- tetragonal LiCrF<sub>4</sub> (I4<sub>1</sub>md, No. 109): r²SCAN+U in-plane (ab) hole effective mass 22 m_0, hole eff. mass (c direction) 36 m_0
- tetragonal Fr<sub>2</sub>SeCl<sub>4</sub> (I4/mmm, No. 139): r²SCAN+rVV10 in-plane (ab) hole effective mass 28 m_0
- triclinic C<sub>16</sub>H<sub>20</sub>N<sub>2</sub>O<sub>2</sub> (P1, No. 1): r²SCAN+rVV10 hole eff. mass (2° from [1−10]) 8.6 m_0, hole eff. mass (4° from [110]) 36 m_0
- tetragonal NaNdO<sub>2</sub> (I4<sub>1</sub>/amd, No. 141): r²SCAN in-plane (ab) hole effective mass 0.67 m_0, hole eff. mass (c direction) 45 m_0
- Sr3MoO6 (R-3): r²SCAN in-plane (ab) hole effective mass 5.4 m_0, hole eff. mass (c direction) 7.4 m_0
- orthorhombic LaCuSnSe<sub>2</sub>S (Cmcm, No. 63): r²SCAN hole effective mass along [010] 1.0 m_0, a-axis hole mass m<sub>h</sub>,a 1.2 m_0, hole eff. mass (c direction) 3.1 m_0
- orthorhombic Li<sub>2</sub>ZrWN<sub>4</sub> (Pmn2<sub>1</sub>, No. 31): r²SCAN hole eff. mass (c direction) 1.0 m_0, a-axis hole mass m<sub>h</sub>,a 2.2 m_0, hole effective mass along [010] 2.8 m_0
- monoclinic C<sub>6</sub>H<sub>14</sub>N<sub>4</sub>O<sub>8</sub>S<sub>2</sub> (Cc, No. 9): r²SCAN+rVV10 hole eff. mass (c direction) 6.3 m_0
- Tl2UPuBr8 (P2/m): r²SCAN+U hole effective mass along [010] 17 m_0, hole eff. mass (5° from [10−1]) 20 m_0
- rhombohedral La<sub>3</sub>LuZr<sub>4</sub>O<sub>14</sub> (R-3m, No. 166): r²SCAN in-plane (ab) hole effective mass 2.0 m_0, hole eff. mass (c direction) 3.1 m_0
- tetragonal RbInSnCl<sub>4</sub> (I4mm, No. 107): r²SCAN+rVV10 in-plane (ab) hole effective mass 0.14 m_0
- monoclinic CsCoHP<sub>3</sub>O<sub>10</sub> (C2, No. 5): r²SCAN+U a-axis hole mass m<sub>h</sub>,a 2.5 m_0, hole effective mass along [010] 2.7 m_0
- rhombohedral Ba<sub>3</sub>Al<sub>3</sub>As<sub>5</sub> (R-3c, No. 167): r²SCAN+rVV10 in-plane (ab) hole effective mass 1.4 m_0, hole eff. mass (c direction) 2.2 m_0
- CaSeO4 (I41/a): r²SCAN in-plane (ab) hole effective mass 7.4 m_0, hole eff. mass (c direction) 8.2 m_0
- monoclinic BaCuFeF<sub>7</sub> (Cc, No. 9): r²SCAN+U hole eff. mass (c direction) 20 m_0
- NaFeGe<sub>2</sub>O<sub>6</sub> pyroxene: r²SCAN+U hole effective mass along [010] 4.9 m_0, m<sub>h</sub>* (12° from a) 6.2 m_0, hole effective mass at 12° from the normal to the ab plane 9.9 m_0
- orthorhombic RbCuZrSe<sub>2</sub>S (Cmcm, No. 63): r²SCAN a-axis hole mass m<sub>h</sub>,a 0.25 m_0, hole eff. mass (c direction) 0.85 m_0, hole effective mass along [010] 8.9 m_0
- triclinic KNaMnSi<sub>4</sub>O<sub>10</sub> (P-1, No. 2): r²SCAN+U a-axis hole mass m<sub>h</sub>,a 6.6 m_0
- monoclinic Ca<sub>2</sub>Zn<sub>2</sub>P<sub>3</sub> (C2/m, No. 12): r²SCAN hole effective mass along [010] 0.20 m_0, hole effective mass at 5° from the normal to the ab plane 0.61 m_0, m<sub>h</sub>* (5° from a) 4.7 m_0
- orthorhombic BaSrZr<sub>2</sub>O<sub>6</sub> (Cmmm, No. 65): r²SCAN hole eff. mass (c direction) 1.4 m_0, hole effective mass along [010] 1.9 m_0, a-axis hole mass m<sub>h</sub>,a 4.4 m_0
- monoclinic Li<sub>4</sub>ScUO<sub>6</sub> (C2, No. 5): r²SCAN+U hole mass 3° off the c-axis 36 m_0
- orthorhombic ScVO<sub>3</sub> (Pnma, No. 62): r²SCAN+U hole eff. mass (c direction) 5.9 m_0, a-axis hole mass m<sub>h</sub>,a 10 m_0, hole effective mass along [010] 37 m_0
- Ra2DyCu2CoO7 (Pmmm, No. 47): r²SCAN+U hole effective mass along [010] 0.39 m_0, a-axis hole mass m<sub>h</sub>,a 0.39 m_0
- triclinic C<sub>20</sub>H<sub>23</sub>N<sub>3</sub>O<sub>7</sub> (P1, No. 1): r²SCAN+rVV10 hole eff. mass (6° from [110]) 8.5 m_0, hole eff. mass (3° from [1−10]) 15 m_0
- monoclinic Cs<sub>3</sub>TbDy<sub>2</sub>Se<sub>6</sub> (C2/m, No. 12): r²SCAN+rVV10 a-axis hole mass m<sub>h</sub>,a 0.54 m_0, hole effective mass along [010] 0.55 m_0, effective hole mass along the ab-plane normal 4.0 m_0
- tetragonal K<sub>5</sub>HBr<sub>4</sub> (I4/mmm, No. 139): r²SCAN+rVV10 in-plane (ab) hole effective mass 6.5 m_0
- monoclinic K<sub>2</sub>RuO<sub>2</sub>F<sub>4</sub> (C2/m, No. 12): r²SCAN hole effective mass along [010] 4.3 m_0, hole eff. mass (c direction) 47 m_0
- trigonal RbCrW<sub>2</sub>O<sub>8</sub> (P-3m1, No. 164): r²SCAN+U in-plane (ab) hole effective mass 3.4 m_0
- Ac3Re2O10 (C2/m): r²SCAN hole effective mass along [101] 3.8 m_0, hole effective mass along [010] 11 m_0
- rhombohedral CsAg<sub>2</sub>YBr<sub>6</sub> (R3, No. 146): r²SCAN+rVV10 in-plane (ab) hole effective mass 1.9 m_0, hole eff. mass (c direction) 0.79 m_0
- tetragonal RbAg<sub>2</sub>VO<sub>4</sub> (I-42m, No. 121): r²SCAN in-plane (ab) hole effective mass 1.9 m_0, hole eff. mass (c direction) 0.84 m_0
- orthorhombic Cd<sub>4</sub>Te<sub>3</sub>S (Pmn2<sub>1</sub>, No. 31): r²SCAN+rVV10 a-axis hole mass m<sub>h</sub>,a 0.46 m_0, hole effective mass along [010] 1.2 m_0, hole eff. mass (c direction) 1.5 m_0